Computed values

Mn2TiO6 (P-31m) by r²SCAN+U → formation energy per atom -2.30 eV atom⁻¹
RaFe₂Se₄ (#87), at T = 600 K by r²SCAN+rVV10 → lattice contribution to the thermal conductivity parallel to a 0.41 W m-1 K-1, lattice thermal conductivity along [010] 0.41 W m-1 K-1, phonon thermal conductivity parallel to c 1.2 W m-1 K-1
Ba₄Ga₂O₇ (#14), Ga self-interstitial (Gaᵢ), in the growth environment that most promotes this defect by r²SCAN with HSE06 band edges → formation energy (charge -3, Fermi level at VBM) 15.99 eV
I41md NbP(101) on I-42m Cu2CdGeTe4(001) by r²SCAN+rVV10 → minimum atom–atom distance between film and substrate 2.25 Å, dipole-induced potential shift at the interface -0.21 eV
Li₂Ti₂CoRhSi₂ (#115) by r²SCAN → r²SCAN energy gap without spin-orbit interaction 1.20 eV
GdThAu₂ (#31) by r²SCAN → Th quadrupolar coupling constant C_Q (absolute value) 1557 MHz, highest nuclear quadrupole resonance frequency of thorium 466 MHz
Ta3W2Os (Cmmm), (100) surface by r²SCAN → specific surface energy 3.22 J/m2
hexagonal TaS₂(0001) grown on cubic Pt(111) by r²SCAN+rVV10 → work of separation W_sep 1.58 J/m2, minimum atom–atom distance between film and substrate 2.26 Å, contact potential difference Φ(TaS₂) − Φ(Pt) 0.282 eV
TaCrPd6 (P4/mmm) by r²SCAN (remark: metallic, and in good metals electrons carry most of the heat) → B/G 2.13, P-wave velocity V_P 5.03 km s⁻¹, transverse sound velocity 2.70 km s⁻¹, average elastic wave velocity v_m 3.02 km s⁻¹, Debye temperature 364 K, minimum phonon thermal conductivity 0.95 W m-1 K-1
Na2CoSnI6 (R3) by r²SCAN (remark: doubtful) → softest optical mode frequency at q = 0 (negative if unstable) 39.77 cm⁻¹
Cu3MoS4 (P-43m) by r²SCAN → DOS(E_F) 0.67 per eV per atom
V5Cr4Al (P4/mmm) by r²SCAN → formation energy per atom -0.03 eV atom⁻¹
Ta₂Se (#129) by r²SCAN+rVV10 → vibrational Helmholtz energy A_vib at 50 K 27 meV/atom, vibrational Helmholtz energy A_vib at 100 K 22 meV/atom, vibrational Helmholtz energy A_vib at 200 K 2 meV/atom, vibrational Helmholtz energy A_vib at 298 K -30 meV/atom, vibrational Helmholtz energy A_vib at 600 K -172 meV/atom, vibrational Helmholtz energy A_vib at 1000 K -419 meV/atom
Ca₂SbF (#64), (001) facet, half a layer of Ca termination above F, from the bulk band edges by HSE06 → surface EA 0.36 eV
KScSe₂ (#156) by r²SCAN → volume per atom 28.7 A^3/atom
VP₂S₆ (#1) by r²SCAN+rVV10 → vibrational Helmholtz energy A_vib at 50 K 51 meV/atom, vibrational Helmholtz energy A_vib at 100 K 49 meV/atom, vibrational Helmholtz energy A_vib at 200 K 36 meV/atom, vibrational Helmholtz energy A_vib at 298 K 15 meV/atom, vibrational Helmholtz energy A_vib at 600 K -89 meV/atom, vibrational Helmholtz energy A_vib at 1000 K -285 meV/atom
D019 Fe₃Ge (#194), neutral Fe vacancy defect (v_Fe), Fe-rich limit by r²SCAN → unrelaxed E_form 1.06 eV, change in total magnetic moment -1.9 μ_B
Cu₂MgSnTe₄ (#121), Ni substitutional on Sn (Ni_Sn) by r²SCAN+rVV10 with HSE06 band edges → no. of unpaired electrons for defect charge 0 0.00, no. of unpaired electrons for defect charge -1 3
SrLaAuTe₃ (#63) by r²SCAN+rVV10 → centroid of the occupied Te 5s PDOS (E_VBM = 0) -10.85 eV, 5p orbital population per Te atom (occupied states) 4.8, centroid of the occupied Te 5p PDOS (E_VBM = 0) -2.31 eV
BeGaVO4 (Cmcm) by r²SCAN+U shifted to the HSE06 gap → index of refraction along a at a wavelength of 589 nm 1.91, index of refraction for b-polarized light (589 nm) 2.07, refractive index n in the crystallographic c direction at λ = 589 nm 1.98
LiTi3N4 (Pm-3m) by r²SCAN → formation energy per atom -1.67 eV atom⁻¹
CaZnGa (#194) by r²SCAN → 3d-projected local density of states at the Fermi level per eV per calcium atom 0.43, 3d-projected local density of states at the Fermi level per eV per zinc atom 0.010, 4s-projected local density of states at the Fermi level per eV per gallium atom 0.019, 4p-projected local density of states at the Fermi level per eV per gallium atom 0.52
BaBiF₆ (#166) by HSE06 → max abs(m) in Bi atomic spheres 0.15 μ_B, max abs(m) in F atomic spheres 0.12 μ_B
SrMgAu₂Ge (#44) by r²SCAN → Im ε_inter at ħω = 3 eV 10, Im ε_inter at ħω = 5 eV 5.4
Ba₄Al₂O₇ (#194) by PBEsol → volume per atom 19.4 A^3/atom
ScZr₂Ga₆ (#191) by r²SCAN → scandium electric field gradient (V_zz) -0.57 ×10²¹ V/m², quadrupole asymmetry parameter for scandium 0.00, Sc quadrupolar coupling constant C_Q (absolute value) 3.05 MHz, highest nuclear quadrupole resonance frequency of scandium 0.654 MHz, zirconium electric field gradient (V_zz) -1.72 ×10²¹ V/m², quadrupole asymmetry parameter for zirconium 0.00
Y₄IrGa₃ (#25) by r²SCAN → Im ε_inter at ħω = 0.5 eV 69, Im ε_inter at ħω = 0.75 eV 45, Im ε_inter at ħω = 1 eV 27, Im ε_inter at ħω = 1.25 eV 25, Im ε_inter at ħω = 1.5 eV 20, Im ε_inter at ħω = 2 eV 18
C₂₈H₂₆N₄O₆ (#2) by HSE06 → calculated smallest direct band-gap energy E_g,dir 3.74 eV, calculated band gap with SOC 3.31 eV
BiCu3S3 (P212121), Bi vacancy by HSE06 → (-2/-3) CTL above the VBM 0.81 eV, (-2/-3) CTL below the CBM 0.90 eV
La4Ga2Sn5 (C2/m) by r²SCAN → crystal density 6.54 g cm⁻³, decomposition energy (negative if stable) 205 meV/atom, E_coh per atom 4.05 eV atom⁻¹, N(E_F) 0.46 per eV per atom
Ti₂Co₁₂P₇ (#174) by r²SCAN (remark: metallic, and in good metals electrons carry most of the heat) → B/G 2.07, P-wave velocity V_P 7.23 km s⁻¹, transverse sound velocity 3.92 km s⁻¹, average elastic wave velocity v_m 4.38 km s⁻¹, Debye temperature 585 K, minimum phonon thermal conductivity 1.7 W m-1 K-1
LuB₂C (#55), neutral Lu vacancy defect (v_Lu), supercell of 32 atoms by PBEsol → average DOS within approximately ±0.4 eV of the Fermi level 0.182 states/eV per atom